Simulation summary

r2SCAN+rVV10 predicts that TaTeS (P21/m) has an exfoliation energy per unit area of 24.3 meV/Å² and a non-dispersion part of the exfoliation energy of 4.92 meV/Å².
r2SCAN+rVV10 predicts that trigonal YPdTe$_2$ (P-3m1) has an exfoliation energy per unit area of 19.1 meV/Å².
r2SCAN+rVV10 gives Nb2Se (P4/nmm) an exfoliation energy per unit area of 33.6 meV/Å², a per-atom exfoliation energy of 64 meV atom⁻¹, a monolayer density of states at the Fermi level of 0.73 per eV per atom, a work function W of the 2D sheet of 4.03 eV and a layer thickness between outermost atomic planes of 7.19 angstrom.
r2SCAN+rVV10 gives monoclinic Ni$_3$RhTe$_8$ (C2/m) an exfoliation energy per unit area of 35.4 meV/Å², a per-atom exfoliation energy of 154 meV atom⁻¹, a monolayer density of states at the Fermi level of 0.19 per eV per atom, a work function W of the 2D sheet of 4.82 eV and a layer thickness between outermost atomic planes of 2.82 angstrom.